Gd₃CuO₆ in P1̄ by harmonic phonons (r2SCAN+U, with PBEsol's Born charges) => ratio of the lowest phonon gap's upper edge to its lower (1 if there is no gap) by r2SCAN+U 1.02, zero-point energy by r2SCAN+U 58.1 meV per atom, vibrational entropy at 298 K by r2SCAN+U 221 J/(mol K), harmonic heat capacity at 298 K by r2SCAN+U 201 J/(mol K), harmonic heat capacity per volume at 298 K by r2SCAN+U 2.50 MJ/(m³·K)
MgCd₄Te₅ in I4̄m2 by GGA-PBEsol => lowest optical phonon at the zone centre (negative if imaginary) 27.99 cm⁻¹, mean linear thermal expansion coefficient at 300 K 3.987 10⁻⁶/K, mean Grüneisen parameter at 300 K 0.409, heat capacity at constant pressure at 300 K 242.1 J/(mol K), entropy at 298.15 K 465.5 J/(mol K)
Ba₄HfO₆ in R3̄c by a learned potential, harmonic, at constant volume, without any electrons' part, on a structure that the potential relaxed and DFT didn't => harmonic heat capacity at 298 K by a learned potential 240 J/(mol K)
Cu₇Ag₃ in P4/mmm by r²SCAN => energy above hull 50 meV/atom, cohesive energy 3.54 eV/atom, states at Fermi level 0.30 per eV per atom, unenhanced Sommerfeld coefficient 7.0 mJ/(mol K²), density 9.65 g/cm³
BaLa₂Au₆ in P6/mmm by r²SCAN => energy above hull 36 meV/atom, cohesive energy 4.21 eV/atom, states at Fermi level 0.59 per eV per atom, unenhanced Sommerfeld coefficient 12.60 mJ/(mol K²), density 11.6 g/cm³, formation energy with spin-orbit coupling -0.833 eV/atom
AgNiGaAl in P4mm by PBEsol+DMFT => electronic heat capacity coefficient γ 2.636 mJ/(mol K²)
Ta₅Ru in C2/m by PBEsol+DMFT => electronic heat capacity coefficient γ 10.056 mJ/(mol K²)
Sc4Bi2N in I4/mmm by r²SCAN => energy above hull 55 meV/atom, cohesive energy 4.73 eV/atom, states at Fermi level 0.63 per eV per atom, unenhanced Sommerfeld coefficient 10.29 mJ/(mol K²), density 6.86 g/cm³, formation energy with spin-orbit coupling -1.070 eV/atom
MnAlP in Pnma by r²SCAN => energy above hull 217 meV/atom, cohesive energy 3.77 eV/atom, states at Fermi level 0.23 per eV per atom, unenhanced Sommerfeld coefficient 1.59 mJ/(mol K²), density 4.76 g/cm³
NiRh₂Zn in Cm by r²SCAN => energy above hull 86 meV/atom, cohesive energy 4.38 eV/atom, states at Fermi level 0.93 per eV per atom, unenhanced Sommerfeld coefficient 8.76 mJ/(mol K²), density 10.68 g/cm³
Cu₃Al-based alloy with site fractions of 4/18 Fe on the Cu sublattice and 1/6 Ga on the Al sublattice by r²SCAN (remark: it fails the test of stability) => volume change on forming from the elements -4.44 %, heat of formation -0.121 eV/atom, energy above competing phases 0.064 eV/atom
AlB₃N₄ in P4̄3m by GGA-PBEsol => lowest optical phonon at the zone centre (negative if imaginary) 454.4 cm⁻¹, mean linear thermal expansion coefficient at 300 K 2.571 10⁻⁶/K, heat capacity at constant pressure at 300 K 87.92 J/(mol K), entropy at 298.15 K 44.544 J/(mol K)
NpAsSe in P2₁/m by r²SCAN => energy above hull 0.0 meV/atom, cohesive energy 4.76 eV/atom, states at Fermi level 0.06 per eV per atom, unenhanced Sommerfeld coefficient 0.39 mJ/(mol K²), density 9.15 g/cm³, formation energy with spin-orbit coupling -1.450 eV/atom
Pt₃CrO₈ in P6₃mc by r²SCAN => energy above hull 106 meV/atom, cohesive energy 4.51 eV/atom, states at Fermi level 0.14 per eV per atom, unenhanced Sommerfeld coefficient 4.0 mJ/(mol K²), density 9.20 g/cm³, formation energy with spin-orbit coupling -0.933 eV/atom
Zn₂Sn₂Sb₃P in C2 by r2SCAN+rVV10 => vibrational entropy (50 K) 49.6 J/(mol K), vibrational entropy (100 K) 123.2 J/(mol K), vibrational entropy (200 K) 233.6 J/(mol K), vibrational entropy (298 K) 306.4 J/(mol K), vibrational entropy (600 K) 442.4 J/(mol K), vibrational entropy (1000 K) 543.2 J/(mol K)
Rb2K2BeAs2 in R-3m by r2SCAN+rVV10 => vibrational entropy (50 K) 63.7 J/(mol K), vibrational entropy (100 K) 142.8 J/(mol K), vibrational entropy (200 K) 243.6 J/(mol K), vibrational entropy (298 K) 307.3 J/(mol K), vibrational entropy (600 K) 424.9 J/(mol K), vibrational entropy (1000 K) 513.1 J/(mol K)